r2SCAN+rVV10 predicts that TlHCl₄ (space group C2/c, monoclinic) has an atomic volume of 28.0 A^3/atom.

r2SCAN + SOC predicts that n-type conduction in LuBiO₄ (space group C2/c, monoclinic) (remark: The undoped crystal's own electrons and holes change the coefficient by 10 μV/K or more up to 10¹⁸ per cm³ at 900 K, and the second set's often at heavier doping and lower temperature too. Those values hang on the gap, and on giving electrons and holes the same relaxation time. r2SCAN usually makes a gap too narrow. HSE06 gives these bands a gap of 2.07 eV) has a maximum power factor divided by relaxation time at 300 K of 2.2 ×10¹⁰ W/(m K² s), a maximum power factor divided by relaxation time at 600 K of 6.0 ×10¹⁰ W/(m K² s) and a maximum power factor divided by relaxation time at 900 K of 11 ×10¹⁰ W/(m K² s).

DFT (r2SCAN) predicts that BaIrIn₄ (space group Pmma, orthorhombic) has an incompressibility of 55 GPa.

r2SCAN+rVV10 predicts that LaY₂Sb (space group Cmcm, orthorhombic) has a DOS(EF) of 0.67 per eV per atom.

DFT (r2SCAN) predicts that Sr₃La₂Te₂O₁₂ (space group P2₁/c, monoclinic) has a net magnetization of 0.00 μB per atom.

DFT (r2SCAN) predicts that MnAuAg (space group I4mm, tetragonal) has a calculated Eg of 0.00 eV.

r2SCAN with HSE06 band edges gives the point defect V_Sc in half-Heusler ScPtSb (growth conditions most conducive to defect formation) (remark: further charges may be stable) a ΔEf(q = -2) with the Fermi energy at the VBM of 1.57 eV and a ΔEf(q = -3) with the Fermi energy at the VBM of 1.63 eV.

r2SCAN+rVV10 predicts that K₄Sc₃PaTe₈ (space group R3̄m, rhombohedral) has a net magnetization of 0.002 T and a P(EF) of -26 %.

r2SCANh predicts that PbMg7Zn16S24 (space group Pm) has a net magnetization of 0.00 μB per atom.

DFT (r2SCAN) predicts that ordered In₀.₇₅Ga₀.₂₅P (space group P4̄3m, cubic) has a distance to the convex hull of 19 meV atom⁻¹, a cohesive energy of 3.34 eV/atom and a ρ of 4.60 g cm⁻³.

HSE06 + SOC predicts that HgZnSe2 (space group I-42d) has an intrinsic thermopower at 600 K of -591 μV/K and an intrinsic thermopower at 900 K of -385 μV/K.

r2SCAN+U gives Tl₂CuUBr₈ (space group P2/m, monoclinic) an energy separation to the next valence band of the same spin of 0.00 eV.